First-principles data

Compound & Symmetry & System & Method & Remark & Result \\
\hline
CuAu-ordered In$_{0.5}$Ga$_{0.5}$P & P-4m2 & - & DFT-r2SCAN & signs depend on the cell's orientation & piezoelectric stress coefficient (e15) 0.06 C/m²; piezoelectric stress coefficient (e31) 0.09 C/m² \\
Y2Pt4AuSi3 & P-4m2 & - & DFT-r2SCAN & - & electrons per atom (filled shells, Y 4d) 2.0; band centre from the Fermi level (filled shells, Y 4d) -3.07 eV; electrons per atom (filled shells, Pt 5d) 9.0; band centre from the Fermi level (filled shells, Pt 5d) -4.24 eV; electrons per atom (filled shells, Au 5d) 9.6; band centre from the Fermi level (filled shells, Au 5d) -4.95 eV \\
AgCs$_2$F$_6$Mg & P4/mmm & - & DFT-HSE06 & - & theoretical band gap 1.90 eV \\
Al$_2$Te$_5$ & I4/m & at 600 K & r2SCAN+rVV10 & - & lattice thermal conductivity 1.5 W/(m K); isotopically pure lattice thermal conductivity 1.5 W/(m K); lattice thermal conductivity in 100 nm grains 1.1 W/(m K); lattice thermal diffusivity 1.2 mm²/s; isochoric heat capacity 1.28 MJ/(m³ K); heat capacity weighted anharmonic linewidth percent of frequency 2.5 \\